DFT results

At the N12 level, ordered Si0.5Ge0.125Sn0.375 (P3m1, No. 156) (-0.8% biaxial strain in the (0001) plane) shows a volume of 24.7 Å^3/atom.
According to r2SCAN, ZrMn2 (R-3m, No. 166) has a main component V_zz of the EFG tensor at Zr of -2.93 ×10²¹ V/m², an asymmetry parameter of the electric field gradient at Zr of 0.00, a modulus of the zirconium nuclear quadrupole coupling e²Qq/h of 12.5 MHz and a highest Zr NQR frequency of 3.74 MHz.
At the LDA level, NaCl-type indium arsenide shows a density of states within about 0.4 eV of the Fermi energy of 0.516 states/eV per atom.
According to r2SCAN+U, BeV2O6 (C2, No. 5) has a shear modulus G of 22 GPa and a Young's modulus of 47 GPa.
According to r2SCAN, Hf2CBi (P6_3/mmc, No. 194) has an interband contribution to ε_2 at 3 eV of 10 and an interband contribution to ε_2 at 5 eV of 13.
At the r2SCAN level, SrRh3Sb2 (C2/m, No. 12) shows a number of electrons in occupied 4d states per Rh atom of 8.5, a band center ε_4d − E_F of occupied Rh states of -2.28 eV, a number of electrons in occupied 5s states per Sb atom of 1.6, a band center ε_5s − E_F of occupied Sb states of -10.12 eV, a number of electrons in occupied 5p states per Sb atom of 3.5 and a band center ε_5p − E_F of occupied Sb states of -3.77 eV.
At the r2SCAN level, Sc20Si12C (P2/m, No. 10) shows an elastic tensor component C46 of 1.2 GPa.
According to r2SCAN, La2Au3ZnGa4 (P-4m2) has a bulk modulus of 97 GPa.
According to r2SCAN, BaCuAg (P-6m2, No. 187) has a formation energy of -0.12 eV/atom.
According to GW (G0W0@r2SCAN), Zn2NI (Pnma, No. 62) has a computed E_g (direct) of 3.38 eV, a Z factor at the valence band edge of 0.78, a renormalisation factor Z at the conduction-band minimum of 0.80, a computed E_gap with SO coupling of 3.18 eV and a computed min. direct gap (incl. SOC) of 3.26 eV.
At the HSE06 level, the (110) facet of MnPd4Al5 (P4/mmm, No. 123) (6.4 Å film) shows a WF of 4.69 eV.
At the r2SCAN level, Nb2RhZn (Pmmm, No. 47) shows a 4d-projected local density of states at the Fermi level per eV per niobium atom of 0.80, a 4d-projected local density of states at the Fermi level per eV per rhodium atom of 0.32 and a 3d-projected local density of states at the Fermi level per eV per zinc atom of 0.019.
According to r2SCAN, Sr2PtHfO6 (P2_1/c, No. 14) has an energy above the ground-state hull of 0.0 meV per atom, a cohesion energy of 5.97 eV/atom, a crystallographic density D_x of 8.27 g cm⁻³ and a SOC-corrected formation energy of -2.715 eV/atom.
According to r2SCAN, the (3-2-12) surface of CoNi6N (R-3) has a γ_surf of 2.00 J m⁻².
According to r2SCAN, PbOsO3 (Fd-3m, No. 227) has a largest site-resolved magnetic moment of 0.81 μ_B, a magnetization of 0.00 T, a modulus of the electron spin polarization P(E_F) of 0.00 % and an E(lowest non-FM order) − E(FM) of -93 meV per magnetic atom.
At the r2SCAN level, HfMn4P2 (P42/mnm) shows a volume of 11.9 Å^3/atom.
According to LDA, LiCNS (R3m, No. 160) has a formation energy of -0.39 eV/atom.
At the PBEsol level, Ba9BiAs2O3 (P-3m1, No. 164) shows a volume of 29.4 Å^3/atom.
According to GW (G0W0@r2SCAN), TlSmTe2 (R-3m, No. 166) (start: r²SCAN) (remark: 4f levels left out) has a computed energy band gap of 1.44 eV.
At the HSE06 level, the Y–Al complex (Y_Hf–Al_Hf) in ordered Hf0.5Zr0.5O2 (Pc, No. 7) (an ordered alloy) shows a binding energy of the complex for Al_Hf⁻ + Y_Hf⁻ → (Al_Hf-Y_Hf)²⁻ (energy released on pairing) of -0.02 eV.
At the HSE06 level, double perovskite Sr2YBiO6 shows an optical permittivity ε_opt of 3.92, an index of refraction (n) of 1.98, a refractive index anisotropy (Δn) of 0.010, a reflectivity below the band gap of 0.108 and an optical polarizability of 17.5 Å³ per formula unit.
At the r2SCAN level, Zr5CoPb3 (P6_3/mcm, No. 193) shows a Fermi-level DOS including spin-orbit effects of 0.86 per eV per atom.
According to r2SCAN, CaAuIn (P-62m, No. 189) has a bandwidth of hyperbolic dispersion of 0.00 eV and a mean ε2 over 800–2500 nm (interband only, no Drude term) of 35.
At the HSE06 level, Sc2MoO5 (C2/m, No. 12) shows a volume of 11.4 Å^3/atom.
According to r2SCAN+rVV10, Rh(111) on B2O3(01−11) (trigonal boria structure) (remark: this method failed a lab check: a work of adhesion's change between two substrates) has a W_sep of 0.62 J m⁻², a work of adhesion (limited to the metal's work of cohesion) of 0.62 J m⁻² and a Young contact angle θ_Y of 140 deg.
At the r2SCAN level, EuZrS3 (Pnma, No. 62) shows a mean Bader basin volume V_Bader of Eu of 19.3 Å³, a mean Bader basin volume V_Bader of Zr of 12.6 Å³ and a mean Bader basin volume V_Bader of S of 27.6 Å³.
At the PBEsol level, ordered Al0.5Ga1.5SiO5 (Cm, No. 8) shows a bulk modulus of 215 GPa.
According to r2SCAN, Gd4MgIr (F-43m, No. 216) has a volume of 27.8 Å^3/atom.
According to r2SCAN+rVV10, BaYTe2F (P4/mmm, No. 123) (at 300 K) has a cubic-to-harmonic force ratio in percent at classical thermal displacements of 20, a four-phonon percentage of the total scattering rate of heat-carrying phonons of 20 and a wave-like tunneling share of κ_L in percent of 5.
According to r2SCAN, Y3NiAlS7 (P63) has a bulk modulus of 68 GPa.
At the HSE06 level, CuAu-ordered Ga0.5Al0.5N (at 7.5 GPa) shows a computed smallest direct gap of 4.468 eV.
At the r2SCAN level, Hf2NbZn (P4/mmm) shows a plasma frequency of 5.09 eV, a Fermi velocity v_F (rms) of 4.24 ×10⁵ m/s, a figure of merit ρ_0λ of 8.60 ×10⁻¹⁶ Ω m², a minimum plasma energy ħω_p of 3.63 eV, a ħω_p (max) of 5.69 eV and a product of resistivity and electron mean free path along the most favourable axis of 6.96 ×10⁻¹⁶ Ω m².